DFT results

r2SCAN predicts that tetragonal TiCaN2 (P4/nmm, #129) (remark: has imaginary modes) has a most imaginary phonon frequency of -22 cm-1, a highest phonon frequency of 877 cm-1 and a highest longitudinal phonon frequency at gamma of 877 cm-1.